First-principles data

## InAl2N3 (space group Cmc21, No. 36)
G0W0@r2SCAN results
calculated excess of the least direct gap over the band gap by G0W0, before the exciton: 0.00 eV

## WPtS3Te (space group P3m1)
rev-vdW-DF2 results
volume: 20.3 Å³/atom

## Y2PdPt3Ga4 (space group P-4m2, No. 115)
r²SCAN results
unscreened plasma energy of free electrons: 4.28 eV
least unscreened plasma energy over polarisations: 2.63 eV
lowest plasmon: 14.12 eV
plasmonic quality −ε1/ε2 at 633 nm: 0.68
sunlight absorbed by an opaque piece: 37 %
daylight through a 10 nm film: 37 %

## LaZrCo2Ge2 (space group P-3m1, No. 164)
r²SCAN results
formation energy: -0.63 eV/atom